Simulation summary

Formula	Space group	Method	Intraband plasma frequency [eV]	RMS Fermi velocity [×10⁵ m/s]	ρ_0 × λ [×10⁻¹⁶ Ω m²]	ħω_p,min [eV]	Plasma frequency along the direction where it is highest [eV]	ρλ product along the best axis [×10⁻¹⁶ Ω m²]
intermetallic SrPdAg	Cmcm	DFT (r2SCAN)	4.84	7.88	17.5	3.96	5.55	14.0
ordered LaGa3.5Al0.5	P-4m2	DFT (r2SCAN)	4.58	6.79	17.9	3.42	5.06	15.6
Zr4Ir3	R-3m	DFT (r2SCAN)	4.31	4.98	14.7	4.29	4.36	14.3
ordered Hf0.25Ti0.75As0.5P0.5	P3m1	DFT (r2SCAN)	2.49	3.31	28.9	1.90	2.74	25.0